First-principles data

Calculations on a (0001) slab of AuPt2 (parent-cubic {111} orientation, with a thickness of about 14 Å) with HSE06 yield a calculated band gap of 0.00 eV.

Calculations on Cl6CsI in R-3 with HSE06 yield a calculated band gap of 3.32 eV.